When tetragonal Rh3NiAl2 [P4/mmm] is calculated with PBEsol+DMFT, the Sommerfeld coefficient is 36.018 mJ/(mol K²).
We ran r2SCAN on tetragonal CsZn4As3 [P4/mmm] and found that its heat capacity at 50 K and constant volume is 92.8 J/(mol K), its heat capacity at 100 K and constant volume is 152.8 J/(mol K), its heat capacity at 200 K and constant volume is 184.8 J/(mol K), its heat capacity at 298 K and constant volume is 192.8 J/(mol K), its heat capacity at 600 K and constant volume is 197.6 J/(mol K) and its heat capacity at 1000 K and constant volume is 199.2 J/(mol K).
When CaNiBi2 [P4/nmm] is calculated with r²SCAN+rVV10, the distance to the convex hull is 60 meV per atom, the crystal binding energy relative to isolated atoms is 3.48 eV/atom, the total DOS at the Fermi energy is 0.58 per eV per atom, the Sommerfeld parameter γ from the bare DOS at EF is 5.44 mJ/(mol K²), the mass density is 8.68 g/cm3 and the formation energy with SOC is -0.400 eV/atom.
When rhombohedral Mg4PdAgAu2 [R-3m] is calculated with r2SCAN, the distance to the convex hull is 0.0 meV per atom, the crystal binding energy relative to isolated atoms is 3.14 eV/atom, the total DOS at the Fermi energy is 0.24 per eV per atom, the Sommerfeld parameter γ from the bare DOS at EF is 4.48 mJ/(mol K²), the mass density is 8.56 g/cm3 and the formation energy with SOC is -0.561 eV/atom.
When rhombohedral CaZnAl [R-3m] is calculated with r2SCAN, the distance to the convex hull is 2 meV per atom, the crystal binding energy relative to isolated atoms is 2.72 eV/atom, the total DOS at the Fermi energy is 0.42 per eV per atom, the Sommerfeld parameter γ from the bare DOS at EF is 3.00 mJ/(mol K²) and the mass density is 3.61 g/cm3.
We ran r2SCAN on monoclinic V2Mo3Al [C2/m] and found that its distance to the convex hull is 85 meV per atom, its crystal binding energy relative to isolated atoms is 5.11 eV/atom, its total DOS at the Fermi energy is 0.72 per eV per atom, its Sommerfeld parameter γ from the bare DOS at EF is 10.14 mJ/(mol K²) and its mass density is 7.84 g/cm3.
We ran r2SCAN on monoclinic BiCrO4F [C2/m] and found that its lattice vibrational entropy at 50 K is 26.6 J/(mol K), its lattice vibrational entropy at 100 K is 66.5 J/(mol K), its lattice vibrational entropy at 200 K is 133.0 J/(mol K), its lattice vibrational entropy at 298 K is 182.7 J/(mol K), its lattice vibrational entropy at 600 K is 286.3 J/(mol K) and its lattice vibrational entropy at 1000 K is 371.0 J/(mol K).
We ran r2SCAN on Au2RhIn [P4/mmm] and found that its distance to the convex hull is 17 meV per atom, its crystal binding energy relative to isolated atoms is 3.91 eV/atom, its total DOS at the Fermi energy is 0.23 per eV per atom, its Sommerfeld parameter γ from the bare DOS at EF is 2.12 mJ/(mol K²), its mass density is 14.92 g/cm3 and its formation energy with SOC is -0.252 eV/atom.
When C15 TiCr2 is calculated with r2SCAN, the lattice vibrational entropy at 50 K is 1.8 J/(mol K), the lattice vibrational entropy at 100 K is 13.2 J/(mol K), the lattice vibrational entropy at 200 K is 44.1 J/(mol K), the lattice vibrational entropy at 298 K is 69.0 J/(mol K), the lattice vibrational entropy at 600 K is 117.9 J/(mol K) and the lattice vibrational entropy at 1000 K is 155.4 J/(mol K). Measurements on it find a standard entropy of 86.5 J/(mol K) (cubic, 298 K).
We ran r²SCAN+rVV10 on amorphous Zn63In24Ga13 oxide (remark: a learned potential made the glass) and found that its vibrational contribution to the entropy at 300 K is 2.77 k_B per atom and its zero-point energy is 59.6 meV per atom.
When monoclinic Sr2Rh2Ga [C2/c] is calculated with r2SCAN, the distance to the convex hull is 0.0 meV per atom, the crystal binding energy relative to isolated atoms is 3.99 eV/atom, the total DOS at the Fermi energy is 0.38 per eV per atom, the Sommerfeld parameter γ from the bare DOS at EF is 4.55 mJ/(mol K²) and the mass density is 6.52 g/cm3.
We ran PBEsol+DMFT on NbNiCuAl [P-6m2] and found that its Sommerfeld coefficient is 5.472 mJ/(mol K²).
We ran PBEsol on YAu2 [I4/mmm] and found that its absolute entropy at 298.15 K is 136.35 J/(mol K).
When amorphous Al0.68La0.32O1.5 is calculated with r²SCAN+rVV10 (remark: a learned potential made the glass), the vibrational contribution to the entropy at 300 K is 2.15 k_B per atom and the zero-point energy is 77.7 meV per atom.
We ran r²SCAN, harmonic on Mn6FeZnN2 [P4/mmm] and found that its r2SCAN ratio of the top to the bottom of the first phonon gap (1 if gapless) is 1.26, its zero-point energy (ZPE) calculated with r2SCAN is 49.7 meV per atom and its phonon entropy at 298 K calculated with r2SCAN is 253 J/(mol K).
When orthorhombic Sc2TiIr3 [Cmmm] is calculated with r2SCAN, the distance to the convex hull is 38 meV per atom, the crystal binding energy relative to isolated atoms is 6.71 eV/atom, the total DOS at the Fermi energy is 0.58 per eV per atom, the Sommerfeld parameter γ from the bare DOS at EF is 8.22 mJ/(mol K²), the mass density is 12.28 g/cm3 and the formation energy with SOC is -1.014 eV/atom.